Calculations on Ag16TiSi7S24 in P1, #1 with DD-r²SCANH with spin-orbit coupling yield a calculated band gap of 2.6 eV. Calculations on CdReF6 in R-3, #148 with HSE06 yield a calculated band gap of 4.0 eV. With HSE06, we obtain for Zn7Al2Sn2GeTe8 in P-4m2, #115 a calculated band gap of 0.5 eV. Calculations on Nb6PdRh in Pm-3, #200 with r²SCAN yield a calculated band gap of 0.0 eV. With r²SCAN, we obtain for TiPd2O6 in P-31m, #162 a calculated band gap of 1.0 eV. Calculations on MgCdSSe in P3m1, #156 with HSE06 yield a calculated band gap of 2.4 eV. With HSE06, we obtain for C3H4LiN7O in P-1, #2 a calculated band gap of 5.0 eV. With GGA-PBEsol, we obtain for BaSr2Zn3O6 in C2, #5 (under an applied pressure of 6 GPa) a calculated band gap of 2.5 eV.